First-principles data

At the r²SCAN level, Sc$_4$Ni$_3$C$_5$ [C2/m, No. 12] shows a states at the Fermi level per eV per atom of its element (Sc 3d) of 0.49, a states at the Fermi level per eV per atom of its element (Ni 3d) of 0.40 and a states at the Fermi level per eV per atom of its element (C 2p) of 0.17.
According to r2SCAN+rVV10, Sr$_2$PtCu [R3m, No. 160] has a states at the Fermi level per eV per atom of its element (Sr 4d) of 0.67, a states at the Fermi level per eV per atom of its element (Pt 5d) of 0.33 and a states at the Fermi level per eV per atom of its element (Cu 3d) of 0.16.
According to r²SCAN, Hf$_2$Zn$_2$In [P4/mbm, No. 127] has a states at the Fermi level per eV per atom of its element (Hf 5d) of 0.59, a states at the Fermi level per eV per atom of its element (Zn 3d) of 0.013, a states at the Fermi level per eV per atom of its element (In 5s) of 0.011 and a states at the Fermi level per eV per atom of its element (In 5p) of 0.078.
According to r²SCAN, Ni$_5$PtZn$_6$ [Cmmm, No. 65] has a states at the Fermi level per eV per atom of its element (Ni 3d) of 0.31, a states at the Fermi level per eV per atom of its element (Pt 5d) of 0.14 and a states at the Fermi level per eV per atom of its element (Zn 3d) of 0.009.
At the r²SCAN level, Ca$_3$Mg$_4$Rh$_4$ [Immm, No. 71] shows a states at the Fermi level per eV per atom of its element (Ca 3d) of 0.23 and a states at the Fermi level per eV per atom of its element (Rh 4d) of 0.43.
At the r²SCAN level, CaAg$_4$Zn$_2$ [I4/mmm, No. 139] shows a states at the Fermi level per eV per atom of its element (Ca 3d) of 0.57, a states at the Fermi level per eV per atom of its element (Ag 4d) of 0.037 and a states at the Fermi level per eV per atom of its element (Zn 3d) of 0.007.
At the r²SCAN level, YMgGa6 [P4/mmm] shows a states at the Fermi level per eV per atom of its element (Y 4d) of 0.59, a states at the Fermi level per eV per atom of its element (Ga 4s) of 0.13 and a states at the Fermi level per eV per atom of its element (Ga 4p) of 0.32.
At the r²SCAN level, SrMg$_2$Cu$_2$Sn$_2$ [R-3m, No. 166] shows a states at the Fermi level per eV per atom of its element (Sr 4d) of 0.42, a states at the Fermi level per eV per atom of its element (Cu 3d) of 0.053, a states at the Fermi level per eV per atom of its element (Sn 5s) of 0.008 and a states at the Fermi level per eV per atom of its element (Sn 5p) of 0.28.